With r2SCAN, we obtain for triclinic potassium dimolybdate in P-1, no. 2 a rms displacement at 298 K (K, a) of 0.153 Å, a rms displacement at 298 K (K, b) of 0.154 Å, a rms displacement at 298 K (K, c) of 0.153 Å, a rms displacement at 298 K (Mo, a) of 0.111 Å, a rms displacement at 298 K (Mo, b) of 0.098 Å and a rms displacement at 298 K (Mo, c) of 0.114 Å.
With r²SCAN+U, we obtain for rhombohedral Ca3 Mg1 Mn1 O6 in R-3c, no. 167 a rms displacement at 298 K (O, c) of 0.072 Å and a rms displacement at 298 K (O, perpendicular to c) of 0.080 Å.
With r²SCAN+U, we obtain for MnAs2O6 in P-31m a rms displacement at 298 K (Mn, c) of 0.075 Å, a rms displacement at 298 K (Mn, perpendicular to c) of 0.083 Å, a rms displacement at 298 K (As, c) of 0.066 Å, a rms displacement at 298 K (As, perpendicular to c) of 0.053 Å, a rms displacement at 298 K (O, c) of 0.074 Å and a rms displacement at 298 K (O, perpendicular to c) of 0.069 Å.
With r²SCAN+rVV10, we obtain for rhombohedral Cd1 K4 P2 in R-3m, no. 166 a rms displacement at 298 K (K, c) of 0.202 Å, a rms displacement at 298 K (K, perpendicular to c) of 0.161 Å, a rms displacement at 298 K (Cd, c) of 0.129 Å, a rms displacement at 298 K (Cd, perpendicular to c) of 0.152 Å, a rms displacement at 298 K (P, c) of 0.131 Å and a rms displacement at 298 K (P, perpendicular to c) of 0.152 Å.
Calculations on rhombohedral B2 Cr1 O6 Y1 in R-3, no. 148 with r²SCAN+U yield a rms displacement at 298 K (Y, c) of 0.064 Å, a rms displacement at 298 K (Y, perpendicular to c) of 0.074 Å, a rms displacement at 298 K (Cr, c) of 0.062 Å, a rms displacement at 298 K (Cr, perpendicular to c) of 0.055 Å, a rms displacement at 298 K (B, c) of 0.075 Å and a rms displacement at 298 K (B, perpendicular to c) of 0.065 Å.
With r2SCAN, we obtain for orthorhombic F1 O7 Ru1 Ta2 in Cmmm, no. 65 a rms displacement at 298 K (Ru, a) of 0.055 Å, a rms displacement at 298 K (Ru, b) of 0.048 Å, a rms displacement at 298 K (Ru, c) of 0.058 Å, a rms displacement at 298 K (Ta, a) of 0.058 Å, a rms displacement at 298 K (Ta, b) of 0.051 Å and a rms displacement at 298 K (Ta, c) of 0.047 Å.
Calculations on CaAg2V4O12 in P4/nbm with r2SCAN yield a rms displacement at 298 K (Ag, c) of 0.108 Å, a rms displacement at 298 K (Ag, perpendicular to c) of 0.124 Å, a rms displacement at 298 K (Ca, c) of 0.096 Å, a rms displacement at 298 K (Ca, perpendicular to c) of 0.092 Å, a rms displacement at 298 K (V, c) of 0.089 Å and a rms displacement at 298 K (V, perpendicular to c) of 0.087 Å.
Calculations on triclinic Ca1 Ge1 O5 Zr1 in P-1, no. 2 with r2SCAN yield a rms displacement at 298 K (Ge, a) of 0.065 Å, a rms displacement at 298 K (Ge, b) of 0.061 Å, a rms displacement at 298 K (Ge, c) of 0.075 Å, a rms displacement at 298 K (O, a) of 0.086 Å, a rms displacement at 298 K (O, b) of 0.086 Å and a rms displacement at 298 K (O, c) of 0.095 Å.
With r2SCAN, we obtain for monoclinic MgAl(HPO4)(PO4)·2H2O in P21, no. 4 a rms displacement at 298 K (H, a) of 0.186 Å, a rms displacement at 298 K (H, b) of 0.170 Å, a rms displacement at 298 K (H, c) of 0.187 Å, a rms displacement at 298 K (P, a) of 0.079 Å, a rms displacement at 298 K (P, b) of 0.079 Å and a rms displacement at 298 K (P, c) of 0.079 Å.
With r²SCAN+U, we obtain for monoclinic strontium manganese pyrophosphate in P21/c, no. 14 a rms displacement at 298 K (P, a) of 0.075 Å, a rms displacement at 298 K (P, b) of 0.076 Å, a rms displacement at 298 K (P, c) of 0.078 Å, a rms displacement at 298 K (O, a) of 0.102 Å, a rms displacement at 298 K (O, b) of 0.100 Å and a rms displacement at 298 K (O, c) of 0.106 Å.
With r²SCAN+U, we obtain for orthorhombic Ba2 Cl2 Co1 O6 Se2 in Pnnm, no. 58 a rms displacement at 298 K (Se, a) of 0.100 Å, a rms displacement at 298 K (Se, b) of 0.094 Å, a rms displacement at 298 K (Se, c) of 0.085 Å, a rms displacement at 298 K (Cl, a) of 0.119 Å, a rms displacement at 298 K (Cl, b) of 0.132 Å and a rms displacement at 298 K (Cl, c) of 0.122 Å.
Calculations on monoclinic C8H14O12Sr2 in P21/c, no. 14 with r²SCAN+rVV10 yield a rms displacement at 298 K (Sr, a) of 0.100 Å, a rms displacement at 298 K (Sr, b) of 0.104 Å, a rms displacement at 298 K (Sr, c) of 0.093 Å, a rms displacement at 298 K (H, a) of 0.180 Å, a rms displacement at 298 K (H, b) of 0.201 Å and a rms displacement at 298 K (H, c) of 0.186 Å.
With r2SCAN, we obtain for Chevrel-phase YMo6S8 in R-3 a rms displacement at 298 K (Y, c) of 0.068 Å, a rms displacement at 298 K (Y, perpendicular to c) of 0.285 Å, a rms displacement at 298 K (Mo, c) of 0.060 Å, a rms displacement at 298 K (Mo, perpendicular to c) of 0.065 Å, a rms displacement at 298 K (S, c) of 0.076 Å and a rms displacement at 298 K (S, perpendicular to c) of 0.081 Å.
With r2SCAN, we obtain for triclinic Gd4 O12 Zr3 in P1, no. 1 a rms displacement at 298 K (Gd, a) of 0.064 Å, a rms displacement at 298 K (Gd, b) of 0.065 Å, a rms displacement at 298 K (Gd, c) of 0.067 Å, a rms displacement at 298 K (Zr, a) of 0.061 Å, a rms displacement at 298 K (Zr, b) of 0.065 Å and a rms displacement at 298 K (Zr, c) of 0.064 Å.
Calculations on monoclinic As4 Ba3 In2 in C2/m, no. 12 with r²SCAN+rVV10 yield a rms displacement at 298 K (As, a) of 0.116 Å and a rms displacement at 298 K (As, b) of 0.114 Å.
Calculations on monoclinic Ba2 N15 Rb1 in P2/c, no. 13 with r2SCAN yield a rms displacement at 298 K (Rb, a) of 0.193 Å, a rms displacement at 298 K (Rb, b) of 0.143 Å, a rms displacement at 298 K (Rb, c) of 0.170 Å, a rms displacement at 298 K (Ba, a) of 0.118 Å, a rms displacement at 298 K (Ba, b) of 0.120 Å and a rms displacement at 298 K (Ba, c) of 0.110 Å.
Calculations on monoclinic Cu1 O6 Ru1 Te1 in C2/c, no. 15 with r2SCAN yield a rms displacement at 298 K (Te, a) of 0.066 Å, a rms displacement at 298 K (Te, b) of 0.069 Å, a rms displacement at 298 K (Te, c) of 0.075 Å, a rms displacement at 298 K (O, a) of 0.083 Å, a rms displacement at 298 K (O, b) of 0.084 Å and a rms displacement at 298 K (O, c) of 0.086 Å.
Calculations on CaCo3V4O12 in P1 with r²SCAN+U yield a rms displacement at 298 K (Ca, a) of 0.085 Å, a rms displacement at 298 K (Ca, b) of 0.087 Å, a rms displacement at 298 K (Ca, c) of 0.088 Å, a rms displacement at 298 K (Co, a) of 0.111 Å, a rms displacement at 298 K (Co, b) of 0.113 Å and a rms displacement at 298 K (Co, c) of 0.112 Å.
Calculations on orthorhombic B1 Cr1 O4 Pb1 in Pnma, no. 62 with r²SCAN+U yield a rms displacement at 298 K (B, a) of 0.081 Å, a rms displacement at 298 K (B, b) of 0.066 Å, a rms displacement at 298 K (B, c) of 0.075 Å, a rms displacement at 298 K (O, a) of 0.096 Å, a rms displacement at 298 K (O, b) of 0.068 Å and a rms displacement at 298 K (O, c) of 0.084 Å.
Calculations on La4Zr3O12 in P-1 with r2SCAN yield a rms displacement at 298 K (La, a) of 0.070 Å, a rms displacement at 298 K (La, b) of 0.063 Å, a rms displacement at 298 K (La, c) of 0.070 Å, a rms displacement at 298 K (Zr, a) of 0.060 Å, a rms displacement at 298 K (Zr, b) of 0.062 Å and a rms displacement at 298 K (Zr, c) of 0.068 Å.
With r2SCAN, we obtain for hexagonal cesium tetrafluoroaluminate in P-62m, no. 189 a rms displacement at 298 K (Cs, c) of 0.107 Å, a rms displacement at 298 K (Cs, perpendicular to c) of 0.154 Å, a rms displacement at 298 K (Al, c) of 0.075 Å, a rms displacement at 298 K (Al, perpendicular to c) of 0.085 Å, a rms displacement at 298 K (F, c) of 0.120 Å and a rms displacement at 298 K (F, perpendicular to c) of 0.116 Å.
Calculations on orthorhombic Ba4 Fe1 O8 Ru1 in Cmmm, no. 65 with r²SCAN+U yield a rms displacement at 298 K (Ba, a) of 0.081 Å, a rms displacement at 298 K (Ba, b) of 0.073 Å, a rms displacement at 298 K (Ba, c) of 0.082 Å, a rms displacement at 298 K (Fe, a) of 0.075 Å, a rms displacement at 298 K (Fe, b) of 0.069 Å and a rms displacement at 298 K (Fe, c) of 0.075 Å.
Calculations on triclinic Ca2 Cr3 O8 in P-1, no. 2 with r²SCAN+U yield a rms displacement at 298 K (O, a) of 0.077 Å, a rms displacement at 298 K (O, b) of 0.077 Å and a rms displacement at 298 K (O, c) of 0.079 Å.
With r²SCAN+rVV10, we obtain for monoclinic As1 S2 in P21, no. 4 a rms displacement at 298 K (As, a) of 0.138 Å, a rms displacement at 298 K (As, b) of 0.116 Å, a rms displacement at 298 K (As, c) of 0.127 Å, a rms displacement at 298 K (S, a) of 0.140 Å, a rms displacement at 298 K (S, b) of 0.126 Å and a rms displacement at 298 K (S, c) of 0.126 Å.
With r2SCAN, we obtain for tetragonal Ge1 Si2 Sn1 in I-42d, no. 122 a rms displacement at 298 K (Sn, c) of 0.088 Å, a rms displacement at 298 K (Sn, perpendicular to c) of 0.087 Å, a rms displacement at 298 K (Ge, c) of 0.083 Å, a rms displacement at 298 K (Ge, perpendicular to c) of 0.085 Å, a rms displacement at 298 K (Si, c) of 0.086 Å and a rms displacement at 298 K (Si, perpendicular to c) of 0.087 Å.
Calculations on monoclinic C4H12Cl2FeO4 in P21/c, no. 14 with r²SCAN+rVV10 yield a rms displacement at 298 K (C, a) of 0.135 Å, a rms displacement at 298 K (C, b) of 0.155 Å, a rms displacement at 298 K (C, c) of 0.158 Å, a rms displacement at 298 K (O, a) of 0.150 Å, a rms displacement at 298 K (O, b) of 0.151 Å and a rms displacement at 298 K (O, c) of 0.145 Å.
With r2SCAN, we obtain for monoclinic As1 F5 Zn1 in C2/c, no. 15 a rms displacement at 298 K (Zn, a) of 0.139 Å, a rms displacement at 298 K (Zn, b) of 0.145 Å, a rms displacement at 298 K (Zn, c) of 0.102 Å, a rms displacement at 298 K (As, a) of 0.159 Å, a rms displacement at 298 K (As, b) of 0.106 Å and a rms displacement at 298 K (As, c) of 0.120 Å.
With r²SCAN+rVV10, we obtain for tetragonal Ca1 La2 Te4 in I-42d, no. 122 a rms displacement at 298 K (Ca, c) of 0.169 Å, a rms displacement at 298 K (Ca, perpendicular to c) of 0.110 Å, a rms displacement at 298 K (La, c) of 0.096 Å, a rms displacement at 298 K (La, perpendicular to c) of 0.100 Å, a rms displacement at 298 K (Te, c) of 0.102 Å and a rms displacement at 298 K (Te, perpendicular to c) of 0.099 Å.
Calculations on triclinic Ba2 Cu2 F12 Ni1 in P-1, no. 2 with r²SCAN+U yield a rms displacement at 298 K (Ni, a) of 0.080 Å, a rms displacement at 298 K (Ni, b) of 0.079 Å, a rms displacement at 298 K (Ni, c) of 0.086 Å, a rms displacement at 298 K (F, a) of 0.114 Å, a rms displacement at 298 K (F, b) of 0.107 Å and a rms displacement at 298 K (F, c) of 0.112 Å.
Calculations on rhombohedral Ba2 Cl1 N1 in R-3m, no. 166 with r²SCAN+rVV10 yield a rms displacement at 298 K (Ba, c) of 0.101 Å, a rms displacement at 298 K (Ba, perpendicular to c) of 0.110 Å, a rms displacement at 298 K (N, c) of 0.147 Å, a rms displacement at 298 K (N, perpendicular to c) of 0.136 Å, a rms displacement at 298 K (Cl, c) of 0.112 Å and a rms displacement at 298 K (Cl, perpendicular to c) of 0.139 Å.
With r²SCAN+rVV10, we obtain for tetragonal Ge1 Sr4 Te5 in I4, no. 79 a rms displacement at 298 K (Sr, c) of 0.116 Å, a rms displacement at 298 K (Sr, perpendicular to c) of 0.115 Å, a rms displacement at 298 K (Ge, c) of 0.135 Å, a rms displacement at 298 K (Ge, perpendicular to c) of 0.202 Å, a rms displacement at 298 K (Te, c) of 0.115 Å and a rms displacement at 298 K (Te, perpendicular to c) of 0.115 Å.
Calculations on trigonal Al1 Ba1 F6 In1 in P3m1, no. 156 with r2SCAN yield a rms displacement at 298 K (Ba, c) of 0.115 Å, a rms displacement at 298 K (Ba, perpendicular to c) of 0.118 Å, a rms displacement at 298 K (In, c) of 0.149 Å, a rms displacement at 298 K (In, perpendicular to c) of 0.128 Å, a rms displacement at 298 K (Al, c) of 0.114 Å and a rms displacement at 298 K (Al, perpendicular to c) of 0.090 Å.